Au₂RuCl₆ [C2/c]; r2SCAN+rVV10; density of electronic states at εF: 0.30 per eV per atom
Y₁₁Rh₄Zn₉ [Cmmm]; r²SCAN; density of electronic states at εF: 0.55 per eV per atom
La₃Cu₄Zn₇ [C2/m]; r²SCAN; density of electronic states at εF: 0.49 per eV per atom
Ge₅SeS₄ [C2/m]; r²SCAN; density of electronic states at εF: 0.003 per eV per atom
Mo₂Cr₂₁C₆ [Fm3̄m]; r²SCAN; density of electronic states at εF: 0.65 per eV per atom
Sr4YTi3O12 [Im-3m]; r²SCAN; density of electronic states at εF: 0.30 per eV per atom
Pu7AsBr12 [R-3]; r2SCAN+U; density of electronic states at εF: 0.60 per eV per atom
La₄CoCu₃ [Pmm2]; r²SCAN; density of electronic states at εF: 0.82 per eV per atom
Sr₃CuAg₃ [C2/m]; r²SCAN; density of electronic states at εF: 0.54 per eV per atom
Pt3Cu2 [P-3m1]; r²SCAN; density of electronic states at εF: 0.74 per eV per atom
La₄Te₃ [I4̄3d]; r2SCAN+rVV10; density of electronic states at εF: 0.33 per eV per atom
TiTaNi₃ [C2/m]; r²SCAN; density of electronic states at εF: 0.53 per eV per atom
Fe₅NiAl₆ [Cmmm]; r²SCAN; density of electronic states at εF: 0.42 per eV per atom
La2CuZnAs2O2 [P-4m2]; r²SCAN; density of electronic states at εF: 0.26 per eV per atom
Y₂Ir₂Sn [C2/c]; r²SCAN; density of electronic states at εF: 0.70 per eV per atom
Hf₉Mo₄S [P6₃/mmc]; r²SCAN; density of electronic states at εF: 0.69 per eV per atom
Nb2RuPd6 [C2/m]; r²SCAN; density of electronic states at εF: 0.74 per eV per atom
ZrMnAu6 [C2/m]; r²SCAN; density of electronic states at εF: 0.36 per eV per atom
ScNiGa₃ [Pnma]; r²SCAN; density of electronic states at εF: 0.39 per eV per atom
ZrNi4Ge2 [P42/mnm]; r²SCAN; density of electronic states at εF: 0.74 per eV per atom
Ti11Co4Ga9 [Cmmm]; r²SCAN; density of electronic states at εF: 0.45 per eV per atom
Sr₂Ag₄Zn₃In [P4̄m2]; r²SCAN; density of electronic states at εF: 0.48 per eV per atom
Ti3Nb2Ga2 [R-3m]; r²SCAN; density of electronic states at εF: 1.05 per eV per atom
Ti₆NbIr₅ [Immm]; r²SCAN; density of electronic states at εF: 0.45 per eV per atom